crystal; space group; case; functional; remark; result
Cu2Pd3V; -; (101) film, film thickness ca. 13 Å, Miller indices {301} in the underlying tetragonal lattice, Zn substitution at the outermost Cu positions; DFT (r2SCAN); -; electronic density of states near the Fermi level (within about 0.2 eV) 0.648 states/eV per atom
AlTa5W4 (110) surface; P4/mmm, tetragonal; film 9.2 angstroms in thickness; DFT-PBEsol; doubtful; electronic density of states near the Fermi level (within about 0.2 eV) 0.733 states/eV per atom
Ag2CaMg2; I4/mmm, tetragonal; under biaxial strain of +2% in the (100) plane, other dimensions fixed; hybrid DFT (HSE06); -; "electronic density of states near the Fermi level (within about 0.2 eV) 0.408 states/eV per atom; elastic strain energy 4.902 meV atom⁻¹; avg. in-plane stress (+ = tension) 1.563 GPa"
N3Sn2Y; I4/mmm, tetragonal; -; MS0; -; electronic density of states near the Fermi level (within about 0.2 eV) 0.290 states/eV per atom
CoGeMnV; P4mm, tetragonal; -; DFT-PBEsol; -; "electronic density of states near the Fermi level (within about 0.2 eV) 0.831 states/eV per atom; average electron speed at the Fermi level 2.035 10⁵ m/s; shear modulus (VRH average) 90.26 GPa; Young's modulus (Voigt–Reuss–Hill average) 240.3 GPa; elastic stiffness coefficient c11 333.0 GPa; elastic stiffness coefficient c12 211.4 GPa"
Co3Rh2; I4/mmm, tetragonal; -; OFR2; -; "electronic density of states near the Fermi level (within about 0.2 eV) 1.285 states/eV per atom; spin polarisation near the Fermi level -25.44 %; maximum local spin moment 1.748 Bohr magnetons"
SeSiV; P4/nmm, tetragonal; at the lattice parameters of NbSiSe; r²SCAN+rVV10; -; electronic density of states near the Fermi level (within about 0.2 eV) 0.480 states/eV per atom
Au2CdMn; Fm-3m, cubic; -; WC; -; "electronic density of states near the Fermi level (within about 0.2 eV) 0.451 states/eV per atom; average electron speed at the Fermi level 8.063 10⁵ m/s; spin polarisation near the Fermi level -35.10 %; maximum local spin moment 3.803 Bohr magnetons"